Simulation summary

| crystal | symmetry | functional | absorption cross section per particle volume (C_abs/V) for a small sphere immersed in water, 400 to 700 nm [μm²/μm³] | absorption cross section per particle volume (C_abs/V) for a small sphere immersed in water, 700 to 1350 nm [μm²/μm³] |
|---|---|---|---|---|
| AuLaPdY | Amm2, orthorhombic | r2SCAN | 24 | 7.7 |
| Ir2Si3 | P63/mmc, hexagonal | r2SCAN | 18 | 7.1 |
| Ba5In6La | Immm, orthorhombic | r2SCAN | 28 | 6.1 |
| Ga3Nb7 | C2/m, monoclinic | r2SCAN | 11 | 3.4 |
| Au4Bi2InSn | Imma, orthorhombic | r2SCAN | 7.3 | 1.8 |
| La2SiTe | R-3m, rhombohedral | r2SCAN+rVV10 | 13 | 6.8 |
| ordered Mg0.8Zn0.2Cu | P4/mmm, tetragonal | r2SCAN | 14 | 3.0 |
| CaMg3Pd | Cmmm, orthorhombic | r2SCAN | 32 | 3.5 |
| Ag4Al3InSr2 | P-4m2, tetragonal | r2SCAN | 32 | 4.2 |
| CGaZr2 | R-3m, rhombohedral | r2SCAN | 14 | 5.2 |
| Au3In2Pd | C2/m, monoclinic | r2SCAN | 20 | 2.7 |
| Al8GaRh2 | C2/m, monoclinic | r2SCAN | 8.7 | 4.0 |
| Sc2IrGe2 | C2/m | r2SCAN | 13 | 5.7 |
| As4Ba2MgPd3 | P-4m2, tetragonal | r2SCAN | 21 | 11 |
| In3Pd4Y | P4/mmm, tetragonal | r2SCAN | 23 | 7.4 |
| PdRh4Zn5 | P4/mmm, tetragonal | r2SCAN | 20 | 7.2 |
| AgGe3Pt4Y2 | P-4m2, tetragonal | r2SCAN | 20 | 6.9 |
| C5Hf6 | C2/m, monoclinic | r2SCAN | 14 | 7.3 |
| ordered Hf0.75Zr0.25Ir3 | P4/mmm, tetragonal | r2SCAN | 10 | 5.1 |
| BCoTa4 | P4/mcc, tetragonal | r2SCAN | 11 | 3.8 |
| Au5CaZn2 | Immm, orthorhombic | r2SCAN | 27 | 2.7 |
| AlCuHf2 | Amm2, orthorhombic | r2SCAN | 20 | 6.5 |
| HfNiSb | F-43m | r2SCAN | 7.8 | 11 |
| Ag5Au2Sn | Pbam, orthorhombic | r2SCAN | 21 | 2.4 |